First-principles data

Formula & Space group & Theory & Mass density [g/cm3] & Decomposition energy ΔE$_{d}$ (compound minus competing phases) [meV per atom] & Cohesive energy per atom [eV atom⁻¹] & Total DOS at the Fermi energy [per eV per atom] \\
\hline
Ge1 O1 Sr1 V1 Zr1 & P4/nmm & DFT (r2SCAN) & 6.09 & 70 & 5.35 & 0.44 \\